formula & space group & case & method & remark & result \\
\hline
Mg4Ga2Al5 & P2/m & - & r2SCAN meta-GGA & - & interband contribution to ε_2 at 3 eV 9.1; interband contribution to ε_2 at 5 eV 1.9 \\
Mg₂Cd₃S₄Te & I-4m2 & Au atom occupying a Cd lattice site (Au_Cd) (next to 4 S), 1/15 substitution & MS0 & doubtful: it includes the strain energy of another functional's geometry & energy of substitution 2.71 eV \\
In2Sb2S3Te3 & P2/m & - & HSE06+D3(BJ) & - & electronic density of states near the Fermi level (within about 0.2 eV) 0.166 states/eV per atom \\
Zr₂TiS₆ & P-3m1 & neutral missing Ti atom (v_Ti), calculated in a cell of 36 atoms & BEEF-vdW & doubtful: the moment doesn't fit the electron count, so bands are partly filled on this k-mesh & theoretical E_gap (HOMO-LUMO) 0.000 eV \\